First-principles data

Calculations on Sr2PtPd3Ga4 (P-4m2) with PBEsol yield a volume of the unit cell of 195.7 Å³ and a number of formula units Z of 1.
With r2SCAN, we obtain for Be2Sn2As3P (C2, #5) a volume of the unit cell of 346.6 Å³ and a number of formula units Z of 2.
With r2SCAN, we obtain for Sr3Cu3Ga (C2/m) a volume of the unit cell (Z = 4) of 738.1 Å³.
Calculations on MnUTiO6 (P312, #149) with r2SCAN+U yield a volume of the unit cell of 106.9 Å³ and a number of atoms in the cell of 9.
With r2SCAN+rVV10, we obtain for HfRu2Te6 (P21/c) a volume of the unit cell (Z = 8) of 1823 Å³.
Calculations on Li2CaMgBr6 (R3, #146) with PBEsol yield a volume of the unit cell (hexagonal axes) of 758.8 Å³ and a number of atoms in the cell of 30.
With HISS+SOC, we obtain for Sc3SeS2 (Immm) a volume of the unit cell (12 atoms) of 219.1 Å³.
With r2SCAN+rVV10, we obtain for ScTi3Sb4 (R-3m, #166) a volume of the unit cell (hexagonal axes, Z = 6) of 1029 Å³ and a volume per atom of 21.43 Å³.
Calculations on ordered Hf0.5Zr0.5TiAs (I4mm, #107) with MACE-MPA-0 (machine-learned potential) yield a volume of the unit cell (12 atoms) of 208.0 Å³.
Calculations on B2 PtAl (Pm-3m, #221) with PBEsol yield a volume of the unit cell (2 atoms) of 28.66 Å³ and a volume per atom of 14.33 Å³.
With optB88-vdW, we obtain for Na2PdCl6 (sodium hexachloropalladate(IV)) (R-3, #148) a volume of the unit cell (hexagonal axes) of 619.3 Å³, a number of atoms in the cell of 27 and a volume per atom of 22.94 Å³.
Calculations on Ti5Se8 (C2/m, #12) with r2SCAN+rVV10 yield a volume of the unit cell of 535.3 Å³ and a number of formula units Z of 2.